Ir2 S1 Se5 Zr1 (Cm); rVV10; cell volume V 398.1 Å³; number of formula units Z 2
Lu1 O3 Ti1 (Cc); r²SCAN+U; cell volume V (Z = 12) 733.2 Å³
La2SeO (P4/mmm); r2SCAN; cell volume V 93.90 Å³; number of formula units Z 1
Ba1 H1 Pt1 Sb1 (P3m1); r²SCAN+rVV10; cell volume V 90.68 Å³; number of atoms in the cell 4
Ca4 Ge3 Pt4 Si1 (R3); PBEsol; cell volume V (hexagonal axes) 785.0 Å³; number of formula units Z 3
N2 Nb1 Zr1 (P-6m2); PET-OMAD-S (machine-learned potential); cell volume V (Z = 1) 44.18 Å³
Rb2ZrF6 (P-3m1); r²SCAN0; cell volume V 153.5 Å³; number of formula units Z 1
YSiTe3 (P21/m); r²SCAN+rVV10; cell volume V (Z = 2) 312.2 Å³
Ba1 Bi2 Sr2 (P-3m1); revPBE0; cell volume V (5 atoms) 228.5 Å³
diaspore (aluminum oxide hydroxide); PBE+D3; cell volume V (Z = 4) 118.4 Å³
indium monoantimonide (InSb); r2SCAN; cell volume V 281.9 Å³; number of atoms in the cell 8
Cd1 S2 Zn1 (Cm); PET-OMat-S (machine-learned potential); cell volume V 368.9 Å³; number of atoms in the cell 16
dipotassium dimolybdate (K2Mo2O7) (P-1); r²SCAN0; cell volume V (Z = 2) 347.4 Å³
H1 Pb1 Zr3 (Pm-3m); r2SCAN; cell volume V 91.90 Å³; number of formula units Z 1; volume per atom 18.38 Å³
C1 O3 V1 (R-3c); r²SCAN+U; cell volume V (hexagonal axes, Z = 6) 294.3 Å³
columbium (Nb); GFN1-xTB (tight binding); cell volume V (2 atoms) 38.16 Å³
ruthenium monoboride (RuB) (I4_1md); r2SCAN; cell volume V 80.98 Å³; number of atoms in the cell 8; volume per atom 10.12 Å³
diyttrium tritelluride (Y2Te3) (R-3m); r2SCAN; cell volume V (hexagonal axes, 15 atoms) 539.4 Å³; volume per atom 35.96 Å³
C1 N3 Ti2 V2 (Imm2); PET-OMat-S (machine-learned potential); cell volume V 149.3 Å³; number of formula units Z 2
Cd(H2PO2)2 (C2/c); r²SCAN+rVV10; cell volume V (44 atoms) 514.8 Å³
Cr2 Hf1 N4 V1 (R3m); SevenNet-l3i5 (machine-learned potential); cell volume V (hexagonal axes) 226.1 Å³; number of atoms in the cell 24; volume per atom 9.419 Å³
Al1 Co2 Si2 (P-3m1); r2SCAN; cell volume V 60.10 Å³; number of atoms in the cell 5
platinum (Pt); PBE; cell volume V 62.45 Å³; number of atoms in the cell 4; volume per atom 15.61 Å³
O5 Sb1 Ta1 (Pmmm); MACE-MPA-0 (machine-learned potential); cell volume V (Z = 2) 199.8 Å³
Al1 Ga4 Sb5 (Imm2); HSE06; cell volume V (20 atoms) 580.4 Å³
Ba1 Cd3 Ge2 (P6/mmm); r2SCAN; cell volume V (Z = 1) 152.9 Å³
C2 Fe1 Y2 (Pnma); r2SCAN; cell volume V 309.4 Å³; number of atoms in the cell 20
Fe1 Mn1 Pt6 (P4/mmm); MACE-MPA-0 (machine-learned potential); cell volume V 120.9 Å³; number of atoms in the cell 8; volume per atom 15.11 Å³
Al4 As1 Sb3 (Amm2); PET-OMat-S (machine-learned potential); cell volume V (16 atoms) 455.8 Å³; volume per atom 28.49 Å³
Ag3MnCl8 (C2/m); r²SCAN+U+rVV10; cell volume V 563.8 Å³; number of formula units Z 2
Ba1 Cu2 O3 Sr1 (P-1); PBEsol; cell volume V 269.8 Å³; number of formula units Z 2
Mg3 S5 Se1 Zn3 (P3m1); PBEsol; cell volume V 256.7 Å³; number of formula units Z 1